Simulation summary

BaSi2O5 in Pnma | revPBE | unit cell volume 516.8 Å³ | number of atoms in the cell 32
Li2O4S in Fd-3m | r2SCAN | conventional cell volume 491.1 Å³ | number of formula units Z 8
ScRuSn5 in P4/mmm | vdW-DF2 | unit-cell volume 187.8 Å³ | number of atoms in the cell 7 | volume per atom 26.84 Å³
F6PbTl in Amm2 | r2SCAN | volume of the conventional unit cell 199.0 Å³ | number of atoms in the cell 16 | volume per atom 12.44 Å³